Simulation summary

With BEEF-vdW, we obtain for GdCu4Ga in F-43m (remark: another spin order may be lower) a total magnetic moment of 7.01 μB/formula unit.